{"formula": "RuZrCu2O6", "sg": "C2/m", "xc": "DFT (r2SCAN)", "total spin moment [μB per formula unit]": 0.97}
{"formula": "Cu3Ge", "sg": "P63/mmc", "xc": "DFT (r2SCAN)", "total spin moment [μB per formula unit]": 0.00}
{"formula": "Sn4Mn6ScGe2", "sg": "P6/mmm", "xc": "DFT-PBE", "remark": "other calculations of this phase find no net moment", "total spin moment [μB per formula unit]": 12.60}
{"formula": "Na2NiO2", "sg": "C2/m", "xc": "r²SCAN+rVV10", "total spin moment [μB per formula unit]": 0.00}
{"formula": "ZnMnTe2", "sg": "R3m", "xc": "DFT-PBEsol", "remark": "not the ground state", "total spin moment [μB per formula unit]": 4.97}
{"formula": "Fe2Cr2O9", "sg": "R-3", "xc": "r²SCAN+U", "total spin moment [μB per formula unit]": 0.00}
{"formula": "Ni4OF6", "sg": "P6_3mc", "xc": "DFT (r2SCAN)", "total spin moment [μB per formula unit]": 0.00}
{"formula": "Ta3Te2", "sg": "I4/mmm", "xc": "DFT (r2SCAN)", "total spin moment [μB per formula unit]": 0.00}
{"formula": "Ba2GdNbO6 (barium gadolinium niobate)", "sg": "Fm-3m", "xc": "TM", "total spin moment [μB per formula unit]": 7.0}
{"formula": "K5Na24Cu", "sg": "I-42m", "xc": "DFT (r2SCAN)", "total spin moment [μB per formula unit]": 0.00}
{"formula": "IrMo3O8", "sg": "P2/m", "xc": "DFT-PBEsol", "remark": "doubtful: two programs disagree under PBEsol; another spin order may be lower", "total spin moment [μB per formula unit]": 4.78}
{"formula": "IrRhO4", "sg": "P2_1/c", "xc": "DFT (r2SCAN)", "total spin moment [μB per formula unit]": 0.2}
{"formula": "Pb3Dy5N", "sg": "P6_3/mcm", "xc": "r²SCAN+rVV10", "remark": "4f moments left out", "total spin moment [μB per formula unit]": 0.00}
{"formula": "zircon-type uranous silicate", "xc": "DFT (r2SCAN)", "remark": "other calculations of this phase find no net moment", "total spin moment [μB per formula unit]": 2.00}
{"formula": "Nb2Hf2C3", "sg": "R-3m", "xc": "DFT (r2SCAN)", "total spin moment [μB per formula unit]": 0.00}
{"formula": "Ag5Cr", "sg": "Cmmm", "xc": "DFT (LDA)", "remark": "another spin order may be lower", "total spin moment [μB per formula unit]": 4.19}
{"formula": "Au2Lu", "sg": "I4/mmm", "xc": "DFT (r2SCAN)", "total spin moment [μB per formula unit]": 0.00}
{"formula": "PdTa6Te", "sg": "Cmcm", "xc": "DFT-PBEsol", "total spin moment [μB per formula unit]": 0.00}
{"formula": "V2FeAg3O8", "sg": "C2/c", "xc": "r²SCAN+U", "total spin moment [μB per formula unit]": 0.00}
{"formula": "Mn2LuB6", "sg": "Immm", "xc": "TM", "remark": "other calculations of this phase find no net moment", "total spin moment [μB per formula unit]": 2.08}
{"formula": "In4Rh4Sc", "sg": "R-3m", "xc": "DFT (r2SCAN)", "total spin moment [μB per formula unit]": 0.00}
{"formula": "Sr2Au2CoO2S2", "sg": "I4/mmm", "xc": "HISS", "remark": "another spin order may be lower", "total spin moment [μB per formula unit]": 3.00}
{"formula": "SnIrHf", "sg": "P-62m", "xc": "DFT (r2SCAN)", "total spin moment [μB per formula unit]": 0.00}
{"formula": "PdZnF6", "sg": "R-3", "xc": "r²SCAN+rVV10", "total spin moment [μB per formula unit]": 0.00}
{"formula": "TiRb2I6", "sg": "Fm-3m", "xc": "r²SCAN+rVV10", "total spin moment [μB per formula unit]": 0.00}
{"formula": "Pb3Gd5", "sg": "P6_3/mcm", "xc": "r²SCAN+rVV10", "total spin moment [μB per formula unit]": 38.07}
{"formula": "Ti2Zr3Si3", "sg": "P6_3/mcm", "xc": "DFT-PBEsol", "total spin moment [μB per formula unit]": 0.00}
{"formula": "Ga2BiTe2", "sg": "P-3m1", "xc": "r²SCAN+D4", "total spin moment [μB per formula unit]": 0.00}
{"formula": "GaAu3", "sg": "P6_3/mmc", "xc": "DFT (r2SCAN)", "total spin moment [μB per formula unit]": 0.00}
{"formula": "MgCu2-type Al2Sr", "sg": "Fd-3m", "xc": "DFT-PBE", "total spin moment [μB per formula unit]": 0.00}
{"formula": "TaMo2VS8", "sg": "P3m1", "xc": "DFT (r2SCAN)", "remark": "another spin order may be lower", "total spin moment [μB per formula unit]": 1.61}
{"formula": "Ru4WSc2Lu", "sg": "P4/mmm", "xc": "DFT (r2SCAN)", "total spin moment [μB per formula unit]": 0.00}